{"formula": "Ta2VO6", "sg": "P-31m", "case": "(11-20) surface, 10.3 Å film", "xc": "PBEsol+U", "remark": "doubtful: it includes the strain energy of another functional's geometry", "surface energy [J/m²]": 1.43}
{"formula": "BaAsSe2", "sg": "C2", "case": "electrons", "xc": "r2SCAN+SOC", "highest power factor over relaxation time (300 K) [×10¹⁰ W/(m K² s)]": 6.8, "highest power factor over relaxation time (600 K) [×10¹⁰ W/(m K² s)]": 19, "highest power factor over relaxation time (900 K) [×10¹⁰ W/(m K² s)]": 31}
{"formula": "NbV6Sn6", "sg": "P6/mmm", "xc": "DFT (r2SCAN)", "net spin moment (with spin-orbit coupling) [μB per formula unit]": 1.08}
{"formula": "Ca2LaAu3", "sg": "No. 65", "xc": "DFT (r2SCAN)", "electrons per atom (filled shells, La 5d)": 2.6, "band centre from the Fermi level (filled shells, La 5d) [eV]": -2.51, "electrons per atom (filled shells, La 4f)": 0.2, "band centre from the Fermi level (filled shells, La 4f) [eV]": -2.42, "electrons per atom (filled shells, Au 5d)": 9.7, "band centre from the Fermi level (filled shells, Au 5d) [eV]": -4.79}
{"formula": "Fe6AlSi", "sg": "No. 123", "xc": "DFT (r2SCAN)", "energy of formation [eV per atom]": -0.18}
{"formula": "DyP5", "sg": "No. 11", "xc": "DFT (r2SCAN)", "mean Bader charge (Dy) [e]": 1.81, "mean Bader charge (P) [e]": -0.36}
{"formula": "Rb2TeO4", "sg": "C2/m", "xc": "r2SCAN+SOC", "r2SCAN gap with the coupling [eV]": 3.40}
{"formula": "Mg2CdZn2Se5", "sg": "No. 119", "case": "at the lattice parameters of Mg2CdZn2S5", "xc": "DFT (PBEsol)", "mean distance to the nearest neighbour [Å]": 2.396, "mean distance from the Se site to its 4 nearest neighbours [Å]": 2.413}
{"formula": "C49 hafnium digermanide", "case": "biaxially strained by -1.5% in the (010) plane", "xc": "MACE-MPA-0 (machine-learned potential)", "remark": "without LO-TO splitting", "top optical phonon [cm⁻¹]": 235}
{"formula": "SrZnGaSi5As2", "sg": "P3m1", "xc": "DFT (r2SCAN)", "net moment [μB per atom]": 0.00}
{"formula": "Ca2CdSi", "sg": "No. 225", "xc": "DFT (PBEsol)", "computed band gap [eV]": 0.00}
{"formula": "Mo3Te4(10-11) (R-3) contact to ScAlN2(010) (Pmc2_1) [wurtzite (10-10)]", "xc": "r2SCAN+rVV10 with HSE06 band edges", "remark": "this method failed a lab check: a barrier's change between two metals on one substrate", "electron barrier [eV]": 2.80, "hole barrier [eV]": 1.41}